[DFT (r2SCAN)] Sc2NS [R-3m]: E_f = -2.11 eV/atom
[SevenNet-0 (machine-learned potential)] Ba2Zr2N5 [P4/mmm]: E_f = -0.73 eV/atom
[DFT (PBEsol)] KNaYScSe4 [P2/m]: E_f = -1.65 eV/atom
[hybrid DFT (HSE06)] Nb2Co2GaP [I-42d]: E_f = -0.50 eV/atom
[BLYP] Ba2InSbSe5 [Cmc2_1]: E_f = -1.21 eV/atom
[DFT (r2SCAN)] Nb2CoIr9 [P4/mmm]: E_f = -0.42 eV/atom
[r2SCAN+rVV10] Pb3AtBr5 [C2/m]: E_f = -0.90 eV/atom
[DFT (r2SCAN)] Ta3GaN [Pm-3m]: E_f = -0.37 eV/atom
[DFT (PBEsol)] Re3SnGe2 [P6/mmm]: E_f = 0.36 eV/atom
[PET-OMat-S (machine-learned potential)] MnCoZn2 [I4/mmm]: E_f = -0.06 eV/atom
[DFT (r2SCAN)] In(NO3)3 [Cc]: E_f = -0.53 eV/atom [measured: In(NO3)3 (phase not stated): formation enthalpy -632 kJ/mol (298.15 K)]
[DFT (r2SCAN)] AgAu2Cd4 [R-3m]: E_f = -0.18 eV/atom
[DFT-LDA] MgSiB4 [P6/mmm] (remark: doubtful: it includes the strain energy of another functional's geometry): E_f = 0.12 eV/atom
[r2SCAN+rVV10] Zn2InPSe2 [Imm2]: E_f = -0.64 eV/atom
[revTPSS] VFe3 [Fm-3m]: E_f = -0.14 eV/atom
[DFT (r2SCAN)] Sc2AgGe2 [P4/mbm]: E_f = -0.68 eV/atom